Crystal; Space group; Method; Result
monoclinic Hf2Zr2Ni2In5; #10; r2SCAN meta-GGA; "unscreened Drude plasma energy 2.98 eV; minimum unscreened plasma energy over polarizations 2.27 eV; first (lowest) plasmon energy 14.03 eV; α_s (opaque sample) 44 %; visible light transmission (VLT) through a 10 nm film 21 %; spectral width of the indefinite-permittivity range 0.00 eV"
NbV2W3; C2/m; r2SCAN meta-GGA; "unscreened Drude plasma energy 5.99 eV; minimum unscreened plasma energy over polarizations 5.49 eV; first (lowest) plasmon energy 15.43 eV; quasi-static Q_LSPR (−ε_1/ε_2) at 633 nm 0.06; α_s (opaque sample) 35 %; visible light transmission (VLT) through a 10 nm film 18 %"
tetragonal V2RhPtH; #123; r2SCAN meta-GGA; "unscreened Drude plasma energy 5.15 eV; minimum unscreened plasma energy over polarizations 4.81 eV; first (lowest) plasmon energy 11.77 eV; α_s (opaque sample) 37 %; visible light transmission (VLT) through a 10 nm film 11 %; spectral width of the indefinite-permittivity range 0.00 eV"
orthorhombic SrAg4Ge2; #65; r2SCAN meta-GGA; "unscreened Drude plasma energy 5.71 eV; minimum unscreened plasma energy over polarizations 4.94 eV; first (lowest) plasmon energy 11.54 eV; quasi-static Q_LSPR (−ε_1/ε_2) at 633 nm 0.56; α_s (opaque sample) 37 %; visible light transmission (VLT) through a 10 nm film 39 %"
tetragonal Sr2CaPd4Sn3; #115; r2SCAN meta-GGA; "unscreened Drude plasma energy 3.67 eV; minimum unscreened plasma energy over polarizations 2.71 eV; first (lowest) plasmon energy 11.76 eV; quasi-static Q_LSPR (−ε_1/ε_2) at 633 nm 0.70; α_s (opaque sample) 41 %; visible light transmission (VLT) through a 10 nm film 50 %"
orthorhombic YTi2; #63; r2SCAN meta-GGA; "unscreened Drude plasma energy 2.15 eV; minimum unscreened plasma energy over polarizations 1.63 eV; first (lowest) plasmon energy 14.29 eV; α_s (opaque sample) 44 %; visible light transmission (VLT) through a 10 nm film 21 %; spectral width of the indefinite-permittivity range 0.00 eV"
YSc3; Imm2; r2SCAN meta-GGA; "unscreened Drude plasma energy 2.72 eV; minimum unscreened plasma energy over polarizations 2.40 eV; first (lowest) plasmon energy 7.18 eV; α_s (opaque sample) 45 %; visible light transmission (VLT) through a 10 nm film 24 %; spectral width of the indefinite-permittivity range 0.00 eV"
Mg3HfIn4; I4/mmm; r2SCAN meta-GGA; "unscreened Drude plasma energy 4.90 eV; minimum unscreened plasma energy over polarizations 4.77 eV; first (lowest) plasmon energy 12.28 eV; quasi-static Q_LSPR (−ε_1/ε_2) at 633 nm 0.18; α_s (opaque sample) 31 %; visible light transmission (VLT) through a 10 nm film 13 %"
rhombohedral Lu2Zn17; #166; r2SCAN meta-GGA; "unscreened Drude plasma energy 4.54 eV; minimum unscreened plasma energy over polarizations 4.46 eV; first (lowest) plasmon energy 12.56 eV; quasi-static Q_LSPR (−ε_1/ε_2) at 633 nm 0.07; α_s (opaque sample) 34 %; visible light transmission (VLT) through a 10 nm film 14 %"
Y2Fe2RhIr2B4; Fmmm; r2SCAN meta-GGA; "unscreened Drude plasma energy 3.16 eV; minimum unscreened plasma energy over polarizations 2.95 eV; first (lowest) plasmon energy 17.97 eV; α_s (opaque sample) 48 %; visible light transmission (VLT) through a 10 nm film 27 %; spectral width of the indefinite-permittivity range 0.00 eV"
orthorhombic La3Zn8Al3; #71; r2SCAN meta-GGA; "unscreened Drude plasma energy 3.39 eV; minimum unscreened plasma energy over polarizations 2.75 eV; first (lowest) plasmon energy 13.00 eV; quasi-static Q_LSPR (−ε_1/ε_2) at 633 nm 0.26; α_s (opaque sample) 36 %; visible light transmission (VLT) through a 10 nm film 19 %"
orthorhombic La6ScZn5; #65; r2SCAN meta-GGA; "unscreened Drude plasma energy 2.47 eV; minimum unscreened plasma energy over polarizations 2.36 eV; first (lowest) plasmon energy 11.67 eV; quasi-static Q_LSPR (−ε_1/ε_2) at 633 nm 0.38; α_s (opaque sample) 36 %; visible light transmission (VLT) through a 10 nm film 24 %"
AuGa; Cmcm; r2SCAN meta-GGA; "unscreened Drude plasma energy 6.82 eV; minimum unscreened plasma energy over polarizations 5.99 eV; first (lowest) plasmon energy 11.69 eV; quasi-static Q_LSPR (−ε_1/ε_2) at 633 nm 0.26; α_s (opaque sample) 33 %; visible light transmission (VLT) through a 10 nm film 21 %"
ScZr2Al; P4/mmm; r2SCAN meta-GGA; "unscreened Drude plasma energy 3.55 eV; first (lowest) plasmon energy 15.55 eV; quasi-static Q_LSPR (−ε_1/ε_2) at 633 nm 0.33; α_s (opaque sample) 38 %; visible light transmission (VLT) through a 10 nm film 23 %; spectral width of the indefinite-permittivity range 0.00 eV"
rhombohedral Sc2VCo3; #166; r2SCAN meta-GGA; "unscreened Drude plasma energy 4.29 eV; minimum unscreened plasma energy over polarizations 4.01 eV; first (lowest) plasmon energy 11.59 eV; α_s (opaque sample) 40 %; visible light transmission (VLT) through a 10 nm film 15 %; spectral width of the indefinite-permittivity range 0.00 eV"
monoclinic CaPtBr5; #15; r2SCAN+rVV10; "unscreened Drude plasma energy 2.52 eV; minimum unscreened plasma energy over polarizations 0.09 eV; first (lowest) plasmon energy 2.75 eV; energy width of the transparent range above the plasmon 2.37 eV; α_s (opaque sample) 65 %; visible light transmission (VLT) through a 10 nm film 78 %"